DFT results

We ran r2SCAN+rVV10 shifted to the HSE06 gap on C6H16Cl2P2Sn in P-1 and found that its direct absorption onset at α = 1 μm⁻¹ is 4.35 eV, its theoretical blueshift of the absorption onset from the bandgap is 0.08 eV, its direct absorption onset at α = 10 μm⁻¹ is 4.49 eV, its direct-transition absorption coefficient α(589 nm) is 0.00 per μm and its ideal solar cell efficiency for a 0.5 μm thick absorber with direct absorption only is 0.0 %.

When Co(AsF3)2(AsF6)2 in P21/c is calculated with r2SCAN+U+rVV10 shifted to the HSE06 gap, the direct absorption onset at α = 1 μm⁻¹ is 6.59 eV, the theoretical blueshift of the absorption onset from the bandgap is 1.29 eV, the direct absorption onset at α = 10 μm⁻¹ is 6.88 eV, the direct-transition absorption coefficient α(589 nm) is 0.00 per μm and the ideal solar cell efficiency for a 0.5 μm thick absorber with direct absorption only is 0.0 %.